Simulation summary

When Sb on Ge's site in GeAs4Se7 in P-3m1 is calculated with a hydrogen-like model (on r2SCAN+rVV10's band mass) (remark: a hydrogen-like estimate), the donor ionization energy is 0.00 eV and the deepest defect energy level (above the VBM or below the CBM, whichever is closer) is 0.00 eV.

We ran r2SCAN+rVV10 on the (001) surface of Ni2PtF8 in C2/m (4.2 Å film) (remark: not the ground state) and found that its surface formation energy is 0.38 J m-2.

When La2W2N5H in Amm2 is calculated with r2SCAN, the modulus of elasticity in shear is 112 GPa and the E-modulus is 286 GPa.

When Li4HgSb2 in R-3m is calculated with r2SCAN+rVV10, the closest Hg–Sb contact distance is 2.66 Å and the closest Li–Sb contact distance is 2.81 Å.

When Bi12SnO20 in I23 is calculated with r2SCAN, the electric field gradient V_zz at Bi is -63.2 ×10²¹ V/m², the Bi quadrupolar asymmetry parameter η_Q is 0.18, the unsigned quadrupole coupling constant (QCC) of Bi is 645 MHz, the highest pure quadrupole resonance frequency of bismuth is 107 MHz and the electric field gradient V_zz at Sn is 0.00 ×10²¹ V/m².

We ran r2SCAN on Y2NiPdAl4 in Amm2 and found that its average atomic basin volume of yttrium from Bader analysis is 16.1 Å³, its average atomic basin volume of nickel from Bader analysis is 26.8 Å³, its average atomic basin volume of palladium from Bader analysis is 31.8 Å³ and its average atomic basin volume of aluminum from Bader analysis is 14.2 Å³.

When amorphous Si0.7N0.19H0.11 (mass density 2.304 g cm⁻³) is calculated with r2SCAN+rVV10 (remark: a learned potential made the glass), the E-modulus is 118 GPa, the ⟨CN⟩ is 3.77, the average bond length is 2.159 Å, the E_form is -0.141 eV per atom and the mean normal stress (positive in compression) is -1.3 GPa.

We ran r2SCAN on α-protactinium(3 1 0) surface and found that its surface formation energy is 1.75 J m-2.

When Mg3Zn2S3Se2 in R3m (3 GPa) is calculated with PBEsol, the lowest optical phonon frequency at Γ (imaginary shown as negative) is 29.15 cm⁻¹, the direction-averaged optical dielectric constant is 5.259, the polarization-averaged long-wavelength refractive index is 2.293 and the optical birefringence (extraordinary minus ordinary) is -0.076.

When the Si_C–Al_C center in carbon in Fd-3m is calculated with r2SCAN, the minimum computed energy of the pair at 2.52 Å relative to the pair at its shortest separation (total charge -1) is -3.97 eV, the minimum computed energy of the pair at 2.95 Å relative to the pair at its shortest separation (total charge -1) is -3.92 eV and the minimum computed energy of the pair at 3.56 Å relative to the pair at its shortest separation (total charge -1) is -3.70 eV.

We ran r2SCAN on Rb3LiCr2O8 in P-3m1 and found that its electric field gradient V_zz at Li is -0.026 ×10²¹ V/m², its Li quadrupolar asymmetry parameter η_Q is 0.00, its unsigned quadrupole coupling constant (QCC) of Li is 0.026 MHz, its highest pure quadrupole resonance frequency of lithium is 0.013 MHz, its electric field gradient V_zz at Cr is -1.05 ×10²¹ V/m² and its Cr quadrupolar asymmetry parameter η_Q is 0.00.

When In2Al2Se3Te in Pm is calculated with LDA (remark: doubtful: it includes the strain energy of another functional's geometry), the formation energy is -0.50 eV per atom.

When Ag2CuNiIn4 in P-6m2 (m/n superlattice, m = 1, n = 1) is calculated with HSE06, the formation energy is 0.03 eV per atom.

We ran PET-OMat-S (machine-learned potential) on MgTaCo2 in P4/mmm (+0.8% biaxial strain in the (001) plane) (remark: without LO-TO splitting) and found that its highest Γ-point phonon frequency is 297 cm⁻¹.

We ran r2SCAN with HSE06's shift on amorphous Ge23S13Sb11Se53 (remark: a learned potential made the glass; this method failed a lab check: Tauc gap, between like materials) and found that its theoretical band gap energy by the Tauc method is 1.875 eV.

We ran r2SCAN+rVV10 on Sr3Al2P4(1 0 1) surface in C2/c and found that its surface ionization energy is 3.90 eV.

We ran r2SCAN on Sr2CaMgCu4P4 in C2/m and found that its DOS near E_F (about ±0.4 eV) is 0.103 states/eV per atom.

We ran r2SCAN+U+rVV10 on Fr3CoO3 in P21/m and found that its net magnetization is 0.00 μB/atom.

When K2LaBiSe4 in P2/m is calculated with LAK (remark: doubtful), the directionally averaged hole effective mass (harmonic mean) is 0.975 m₀.

We ran r2SCAN on Fe6GaIn in P4/mmm (in the Fe6GaAl lattice) and found that its net magnetization is 1.80 μB/atom.

We ran r2SCAN+U on Co3(PO4)2·H2O in P21/c and found that its T_CW is -39 K.

When SrPd2Bi in R-3m is calculated with r2SCAN+rVV10, the palladium 4d occupation number per atom is 9.5, the occupied Pd 4d band center relative to the Fermi level is -2.78 eV, the bismuth 6s occupation number per atom is 1.7, the occupied Bi 6s band center relative to the Fermi level is -11.47 eV, the bismuth 6p occupation number per atom is 3.8 and the occupied Bi 6p band center relative to the Fermi level is -3.06 eV.

We ran r2SCAN on LaYb2N3 in P-3m1 and found that its volumetric mass density is 9.61 g/cc, its signed distance to the hull of all other phases (positive above) is 72 meV/atom, its atomization energy per atom is 5.21 eV per atom and its electronic density of states at the Fermi level N(E_F) is 0.20 per eV per atom.

When LaScAl in P4/nmm is calculated with r2SCAN, the interband ε_2 at 0.5 eV is 42, the interband ε_2 at 0.75 eV is 50, the interband ε_2 at 1 eV is 40, the interband ε_2 at 1.25 eV is 33, the interband ε_2 at 1.5 eV is 25 and the interband ε_2 at 2 eV is 19.

When TiTa14Nb in Cmmm is calculated with r2SCAN, the DOS at the Fermi level is 1.29 per eV per atom.

When Sn5SiGe6 in P3m1 is calculated with GFN1-xTB (tight binding) (remark: without LO-TO splitting), the highest Γ-point phonon frequency is 279 cm⁻¹.

When Ba4PdTaO8 in Cmmm is calculated with r2SCAN (remark: elastically unstable), the 11 component of the elastic stiffness tensor in Voigt notation is 192 GPa, the 12 component of the elastic stiffness tensor in Voigt notation is 64.9 GPa, the 13 component of the elastic stiffness tensor in Voigt notation is 84.5 GPa, the 22 component of the elastic stiffness tensor in Voigt notation is 203 GPa, the 23 component of the elastic stiffness tensor in Voigt notation is 63.5 GPa and the 33 component of the elastic stiffness tensor in Voigt notation is 191 GPa.

When SmTl3 in Pm-3m is calculated with r2SCAN, the Sm 5d projected DOS at the Fermi level (states/eV per Sm atom) is 0.68, the Tl 6s projected DOS at the Fermi level (states/eV per Tl atom) is 0.069 and the Tl 6p projected DOS at the Fermi level (states/eV per Tl atom) is 0.30.

When NiNbO4 in P2/c is calculated with HSE06, the clamped-ion dielectric permittivity ε(∞) is 7.33, the refractive index is 2.71, the refractive index anisotropy (Δn) is 0.471, the R (below E_g) is 0.212 and the α_el is 10.1 Å³ per formula unit.

When Mg2AgAu4Al in R-3m is calculated with r2SCAN, the 11 component of the elastic stiffness tensor in Voigt notation is 172 GPa, the 12 component of the elastic stiffness tensor in Voigt notation is 90.2 GPa, the 13 component of the elastic stiffness tensor in Voigt notation is 70.3 GPa, the 33 component of the elastic stiffness tensor in Voigt notation is 184 GPa, the 44 component of the elastic stiffness tensor in Voigt notation is 23.4 GPa and the 14 component of the elastic stiffness tensor in Voigt notation is -23.3 GPa.

When MnCu12Ga3 in P4/mmm is calculated with r2SCAN, the DOS at the Fermi level is 0.29 per eV per atom.

We ran r2SCAN on NaAgRuF6 in P-31c and found that its electric field gradient V_zz at Ru is 24.6 ×10²¹ V/m², its Ru quadrupolar asymmetry parameter η_Q is 0.11, its unsigned quadrupole coupling constant (QCC) of Ru is 273 MHz, its highest pure quadrupole resonance frequency of ruthenium is 81.8 MHz, its electric field gradient V_zz at F is 13.9 ×10²¹ V/m² and its F quadrupolar asymmetry parameter η_Q is 0.25.